Computed values

crystal & symmetry & method & remark & result \\
\hline
Th2ScB6C3 & P6/mmm & r2SCAN meta-GGA & - & principal EFG component Vzz at the C site 2.10 ×10²¹ V/m²; asymmetry parameter η of the C EFG tensor 0.77 \\
Zr2BBi & P6_3/mmc & r2SCAN meta-GGA & - & K0 112 GPa \\
Nb4Pt3Rh & Pmmm & SCAN+rVV10 & doubtful: it includes the strain energy of another functional's geometry & heat of formation -0.81 eV/atom \\
NiAgAl2 & R3m & EAM (force field) & without LO-TO splitting & maximum zone-center phonon frequency (no LO-TO splitting) 287 cm-1 \\